compound; space group; case; theory; result
LiCl·6H2O; Fmm2; -; r2SCAN+D3, harmonic; "ω_upper/ω_lower of the lowest phonon gap (r2SCAN, 1 if none) 1.31; r2SCAN ZPE 215.5 meV/atom; vibrational contribution to the entropy at 298 K using the r²SCAN functional 276 J/(mol K); r2SCAN harmonic phonon heat capacity at 298 K 252 J/(mol K)"
Au3In4La; P4/mmm; element: La; r2SCAN, harmonic; "ω_upper/ω_lower of the lowest phonon gap (r2SCAN, 1 if none) 1; r2SCAN ZPE 17.5 meV/atom; vibrational contribution to the entropy at 298 K using the r²SCAN functional 384.8 J/(mol K); centroid of the La-projected phonon DOS calculated with r2SCAN 67 cm^-1; mean force constant of La (r2SCAN) 38 N/m; one-dimensional root-mean-square displacement of lanthanum at 0 K from r2SCAN 0.0439 Å"
B3DyO6; P1; -; r2SCAN+rVV10, harmonic; "ω_upper/ω_lower of the lowest phonon gap (r2SCAN, 1 if none) 1.01; r2SCAN ZPE 115.4 meV/atom; vibrational contribution to the entropy at 298 K using the r²SCAN functional 139 J/(mol K)"
CaF4Li2; I4/mmm; -; r2SCAN, harmonic; "ω_upper/ω_lower of the lowest phonon gap (r2SCAN, 1 if none) 1; r2SCAN ZPE 56.4 meV/atom; vibrational contribution to the entropy at 298 K using the r²SCAN functional 139.3 J/(mol K)"
Na3In4Te8; P422; element: Na, at: M; r2SCAN+rVV10, harmonic; "ω_upper/ω_lower of the lowest phonon gap (r2SCAN, 1 if none) 1; r2SCAN ZPE 17.6 meV/atom; vibrational contribution to the entropy at 298 K using the r²SCAN functional 728 J/(mol K); DFT-r2SCAN lowest phonon wavenumber at q = M (negative for an imaginary mode) 11 cm^-1; centroid of the Na-projected phonon DOS calculated with r2SCAN 88 cm^-1; mean force constant of Na (r2SCAN) 11 N/m"
OsSbTa; F-43m; element: Sb; r2SCAN, harmonic; "ω_upper/ω_lower of the lowest phonon gap (r2SCAN, 1 if none) 1; r2SCAN ZPE 29.4 meV/atom; vibrational contribution to the entropy at 298 K using the r²SCAN functional 101.1 J/(mol K); centroid of the Sb-projected phonon DOS calculated with r2SCAN 170 cm^-1; mean force constant of Sb (r2SCAN) 224 N/m; one-dimensional root-mean-square displacement of antimony at 0 K from r2SCAN 0.0303 Å"
AcPd3; Pm-3m; -; r2SCAN, harmonic; "ω_upper/ω_lower of the lowest phonon gap (r2SCAN, 1 if none) 1; r2SCAN ZPE 17.8 meV/atom; vibrational contribution to the entropy at 298 K using the r²SCAN functional 182.8 J/(mol K)"
AsBiCs2Sr2; P4mm; -; r2SCAN+rVV10, harmonic; "ω_upper/ω_lower of the lowest phonon gap (r2SCAN, 1 if none) 1; r2SCAN ZPE 14.6 meV/atom; vibrational contribution to the entropy at 298 K using the r²SCAN functional 321.6 J/(mol K)"
La2Ni2I; P21/m; -; r2SCAN+rVV10, harmonic; "ω_upper/ω_lower of the lowest phonon gap (r2SCAN, 1 if none) 1; r2SCAN ZPE 19.8 meV/atom; vibrational contribution to the entropy at 298 K using the r²SCAN functional 222.5 J/(mol K)"
Zr2TiO3S3; P31m; -; r2SCAN+D4, harmonic; "ω_upper/ω_lower of the lowest phonon gap (r2SCAN, 1 if none) 1.04; r2SCAN ZPE 55.0 meV/atom; vibrational contribution to the entropy at 298 K using the r²SCAN functional 198.0 J/(mol K)"
AgPSr; P63/mmc; element: Sr; r2SCAN, harmonic; "ω_upper/ω_lower of the lowest phonon gap (r2SCAN, 1 if none) 1.07; r2SCAN ZPE 26.4 meV/atom; vibrational contribution to the entropy at 298 K using the r²SCAN functional 114.6 J/(mol K); r2SCAN harmonic phonon heat capacity at 298 K 71.4 J/(mol K); centroid of the Sr-projected phonon DOS calculated with r2SCAN 110 cm^-1; one-dimensional root-mean-square displacement of strontium at 298 K from r2SCAN 0.097 Å"
high-temperature tetragonal NbO5P; -; -; r2SCAN, harmonic; "ω_upper/ω_lower of the lowest phonon gap (r2SCAN, 1 if none) 1.07; r2SCAN ZPE 90.7 meV/atom; vibrational contribution to the entropy at 298 K using the r²SCAN functional 111.3 J/(mol K)"
H3LiMg; R3c; -; r2SCAN, harmonic; "ω_upper/ω_lower of the lowest phonon gap (r2SCAN, 1 if none) 1.17; r2SCAN ZPE 129.3 meV/atom; vibrational contribution to the entropy at 298 K using the r²SCAN functional 50.5 J/(mol K)"
LiLuO2; I41/amd; element: Li; r2SCAN, harmonic; "ω_upper/ω_lower of the lowest phonon gap (r2SCAN, 1 if none) 1; r2SCAN ZPE 55.6 meV/atom; vibrational contribution to the entropy at 298 K using the r²SCAN functional 91.6 J/(mol K); centroid of the Li-projected phonon DOS calculated with r2SCAN 279 cm^-1; mean force constant of Li (r2SCAN) 37 N/m; one-dimensional root-mean-square displacement of lithium at 0 K from r2SCAN 0.1034 Å"
LuNiSi3; Cmmm; element: Ni; r2SCAN, harmonic; "ω_upper/ω_lower of the lowest phonon gap (r2SCAN, 1 if none) 1.04; r2SCAN ZPE 46.3 meV/atom; vibrational contribution to the entropy at 298 K using the r²SCAN functional 129.0 J/(mol K); centroid of the Ni-projected phonon DOS calculated with r2SCAN 231 cm^-1; mean force constant of Ni (r2SCAN) 218 N/m; one-dimensional root-mean-square displacement of nickel at 0 K from r2SCAN 0.0386 Å"
I2O15Sb2Te; R3c; element: Sb; r2SCAN+rVV10, harmonic; "ω_upper/ω_lower of the lowest phonon gap (r2SCAN, 1 if none) 1.2; r2SCAN ZPE 77.8 meV/atom; vibrational contribution to the entropy at 298 K using the r²SCAN functional 314 J/(mol K); centroid of the Sb-projected phonon DOS calculated with r2SCAN 237 cm^-1; mean force constant of Sb (r2SCAN) 544 N/m; one-dimensional root-mean-square displacement of antimony at 0 K from r2SCAN 0.028 Å"